DFT results

With DFT-r2SCAN, we obtain for NaFeBi2O6 (space group R3) a net spin moment of 0.50 μ_B/atom.
With DFT-r2SCAN, we obtain for GaZn2Ba3 (space group C2/c, monoclinic) an atomization energy per atom of 2.27 eV atom⁻¹ and a ρ_calc of 4.92 g/cm3.
Calculations on Sn3Se2S2 (space group C2/m, monoclinic) (T = 300 K) with r²SCAN+rVV10 yield a median heat-carrier speed in the least thermally conductive direction of 0.85 km s⁻¹ and a median τ_ph (heat carriers, lowest-κ direction) of 19 ps.
With r²SCAN+rVV10, against HSE06's band edges, we obtain for phosphorus substituting for sulfur (P_S) in GaCdLiS3 (space group Cc, monoclinic) a donor level below the CBM of 2.61 eV, a defect acceptor level above the valence band edge of 1.32 eV, a deepest defect level measured from the nearest band edge of 1.32 eV, an acceptor PL peak energy of 1.67 eV and a classical barrier for nonradiative carrier capture of 1.34 eV.
Calculations on TaGe (space group Pnma, orthorhombic) with r²SCAN+SOC yield a calculated electronic band gap of 0.00 eV.
With r²SCAN+rVV10, we obtain for Zr5Al3C(10-10) (P63/mcm) on indium vanadate (001) (Cmcm) (remark: this method failed a lab check: work of separation) an ideal work of separation (W_sep) of 2.26 J/m².
Calculations on Ba3ZnMo2O9 (space group C2) with r²SCAN+U yield a maximum local spin magnetic moment μ_spin within a sphere of 0.49 μB and a total energy of the lowest non-AM ordering minus that of the lowest AM ordering of -23 meV per magnetic atom.
Calculations on AlCaSiN3 (space group P21, monoclinic) with DFT-r2SCAN yield a mean Ca on-site force constant of 130 N/m, a mean Al on-site force constant of 364 N/m, a mean Si on-site force constant of 547 N/m and a mean N on-site force constant of 341 N/m.